Computed values

| formula | symmetry | theory | result |
|---|---|---|---|
| KBi2 | Fd-3m | MACE-MPA-0 (machine-learned potential) | cell volume 883.9 Å³; number of atoms in the cell 24 |
| orthorhombic AuY | Cmcm, orthorhombic | r2SCAN+SOC | volume of the conventional unit cell (Z = 4) 189.1 Å³ |
| orthorhombic AgAuPd2Zn | Cmcm, orthorhombic | r²SCAN | cell volume V (Z = 4) 309.7 Å³ |
| rhombohedral lanthanum aluminum oxide | - | PET-OMat-S (machine-learned potential) | unit-cell volume (hexagonal axes, Z = 6) 334.2 Å³ |
| orthorhombic tungsten monophosphide | - | GAM | cell volume V 106.2 Å³; number of formula units Z 4 |
| HfZr2TiO8 | Pm | rev-vdW-DF2 | unit cell volume 241.4 Å³; number of formula units Z 1 |
| α-quartz SiO2 | P3121 | BKS (force field) | volume of the conventional unit cell 114.3 Å³; number of formula units Z 3 |
| ZnZrF6 | R-3 | GGA-PBEsol | cell volume (hexagonal axes) 384.6 Å³; number of atoms in the cell 24 |
| monoclinic Cr2KO4 | C2/m, monoclinic | GGA-PBE | volume of the conventional unit cell (14 atoms) 189.1 Å³ |
| monoclinic B2F10HNd | P21/m, monoclinic | r²SCAN | volume of the unit cell (28 atoms) 337.1 Å³; volume per atom 12.04 Å³ |
| hexagonal GaYZn | P63mc, hexagonal | PET-OMAD-S (machine-learned potential) | unit cell volume (Z = 2) 116.0 Å³ |
| CsMgAuSe2 | Cmme | MACE-MPA-0 (machine-learned potential) | cell volume (Z = 4) 639.5 Å³ |
| monoclinic As4Mg3Sb2 | C2/m, monoclinic | r2SCAN+rVV10 | unit-cell volume (Z = 2) 435.1 Å³; volume per atom 24.17 Å³ |
| Cd2SSe | R3m | PET-OMAD-S (machine-learned potential) | volume of the conventional unit cell (hexagonal axes, 12 atoms) 316.6 Å³ |
| HgInO2 | R-3m | GGA-PBEsol | cell volume V (hexagonal axes, 12 atoms) 190.1 Å³ |
| monoclinic Ag5Au5Ga2 | C2/m, monoclinic | r²SCAN | conventional cell volume 417.1 Å³; number of formula units Z 2 |
| monoclinic magnesium tungsten oxide | C2/m, monoclinic | r²SCAN | unit cell volume 645.6 Å³; number of atoms in the cell 48; volume per atom 13.45 Å³ |
| SrCuO2 | Cmcm | r2SCAN+U | conventional cell volume 228.3 Å³; number of atoms in the cell 16; volume per atom 14.27 Å³ |
| NbWMo2Si2Ge6 | Imm2 | GGA-PBEsol | unit cell volume 353.9 Å³; number of formula units Z 2 |
| monoclinic AlCu5 | P2/m, monoclinic | EAM (force field) | unit-cell volume (6 atoms) 72.61 Å³; volume per atom 12.10 Å³ |
| Sr2Pd3O8 | C2/m | GGA-PBE | cell volume V (26 atoms) 368.9 Å³ |
| AgHg2GaTe4 | I-42m | MACE-MPA-0 (machine-learned potential) | cell volume V (Z = 2) 553.2 Å³ |
| triclinic MoSi4W | P-1, triclinic | GGA-PBE | volume of the conventional unit cell 82.21 Å³; number of formula units Z 1; volume per atom 13.70 Å³ |
| orthorhombic C4La | Pbam, orthorhombic | GGA-PBE | unit cell volume 221.8 Å³; number of formula units Z 4; volume per atom 11.09 Å³ |